BiCrTeO6 in P-31c was studied in r2SCAN+U, where its shortest Te–O bond length equals 1.93 Å, its shortest Cr–O bond length equals 1.99 Å and its shortest Bi–O bond length equals 2.38 Å. Cl6KMnPu in P-31c, trigonal was studied in r2SCAN+U+rVV10, where its shortest Mn–Cl bond length equals 2.55 Å, its shortest Pu–Cl bond length equals 2.73 Å and its shortest K–Cl bond length equals 3.08 Å. Within r2SCAN meta-GGA, BaGe2LaRu2 in P4mm, tetragonal is found to have a shortest Ru–Ge bond length of 2.50 Å, a shortest La–Ru bond length of 3.00 Å and a shortest Ba–Ge bond length of 3.39 Å. Hf2N6Sc3Zr in C2/m, monoclinic was studied in r2SCAN meta-GGA, where its shortest Hf–N bond length equals 2.24 Å, its shortest Sc–N bond length equals 2.25 Å and its shortest Zr–N bond length equals 2.27 Å. Within r2SCAN meta-GGA, Na2MnPuSe4 in P2/m is found to have a shortest Mn–Se bond length of 2.76 Å, a shortest Pu–Se bond length of 2.80 Å and a shortest Na–Se bond length of 2.98 Å. Within r2SCAN meta-GGA, CuEuGa3 in I4mm, tetragonal is found to have a shortest Cu–Ga bond length of 2.40 Å and a shortest Eu–Ga bond length of 3.17 Å. Within r2SCAN meta-GGA, CoNi3Sc2 in P63/mmc, hexagonal is found to have a shortest Co–Ni bond length of 2.42 Å and a shortest Sc–Ni bond length of 2.82 Å. Within r2SCAN meta-GGA, F6K4Mg in R-3c, rhombohedral is found to have a shortest Mg–F bond length of 2.01 Å and a shortest K–F bond length of 2.56 Å. K6P4Tc in P63mc, hexagonal was studied in r2SCAN+rVV10, where its shortest Tc–P bond length equals 2.27 Å and its shortest K–P bond length equals 3.22 Å. LaRhAl in Pnma was studied in r2SCAN meta-GGA, where its shortest Rh–Al bond length equals 2.57 Å and its shortest La–Rh bond length equals 2.89 Å. Ge2IrNi in Pmn21, orthorhombic was studied in r2SCAN meta-GGA, where its shortest Ir–Ge bond length equals 2.40 Å and its shortest Ni–Ge bond length equals 2.41 Å. Within r2SCAN meta-GGA, Sc4NiRh2Ag in R-3m is found to have a shortest Sc–Ni bond length of 2.71 Å, a shortest Sc–Rh bond length of 2.72 Å and a shortest Sc–Ag bond length of 2.85 Å. Au2LaSc in P4/mmm, tetragonal was studied in r2SCAN meta-GGA, where its shortest Sc–Au bond length equals 2.89 Å and its shortest La–Au bond length equals 3.31 Å. Within r2SCAN meta-GGA, AuIrLa6Ru2 in R3, rhombohedral is found to have a shortest La–Ru bond length of 2.80 Å, a shortest La–Ir bond length of 2.87 Å and a shortest La–Au bond length of 3.08 Å. C18H12N2O2 in P-1, triclinic was studied in r2SCAN+rVV10, where its shortest H–N bond length equals 1.03 Å, its shortest C–H bond length equals 1.08 Å, its shortest C–O bond length equals 1.24 Å, its nearest-neighbour C–C distance equals 1.38 Å and its shortest C–N bond length equals 1.38 Å. Within r2SCAN meta-GGA, GaInScY in P4mm, tetragonal is found to have a shortest Sc–Ga bond length of 2.93 Å, a shortest Sc–In bond length of 3.07 Å and a shortest Y–Ga bond length of 3.10 Å. Within r2SCAN+rVV10, C10H7N3 in P-1, triclinic is found to have a shortest C–H bond length of 1.08 Å and a shortest C–N bond length of 1.16 Å. Within r2SCAN+rVV10, C8H18N4O6 in P21/c, monoclinic is found to have a shortest H–N bond length of 1.01 Å, a shortest C–H bond length of 1.09 Å, a shortest H–O bond length of 1.14 Å and a shortest C–O bond length of 1.23 Å. Within r2SCAN meta-GGA, Al3CoMn2 in P4/mmm, tetragonal is found to have a shortest Co–Al bond length of 2.44 Å and a shortest Mn–Al bond length of 2.65 Å. Within r2SCAN meta-GGA, GeSc in Cmcm, orthorhombic is found to have a nearest-neighbour Ge–Ge distance of 2.57 Å and a shortest Sc–Ge bond length of 2.77 Å. Within r2SCAN+U, CaFeO12P4 in C2/c, monoclinic is found to have a shortest P–O bond length of 1.47 Å, a shortest Fe–O bond length of 2.04 Å and a shortest Ca–O bond length of 2.24 Å. Y6Ge2SiSe3 in C2/m was studied in r2SCAN+rVV10, where its shortest Y–Si bond length equals 2.85 Å, its shortest Y–Ge bond length equals 2.86 Å and its shortest Y–Se bond length equals 2.97 Å. Within r2SCAN meta-GGA, Ag2AlAu5 in Pbam, orthorhombic is found to have a shortest Au–Al bond length of 2.63 Å and a shortest Ag–Au bond length of 2.83 Å. BaCu2GaSn in P4/nmm, tetragonal was studied in r2SCAN meta-GGA, where its shortest Cu–Ga bond length equals 2.52 Å, its shortest Cu–Sn bond length equals 2.75 Å and its shortest Ba–Cu bond length equals 3.37 Å.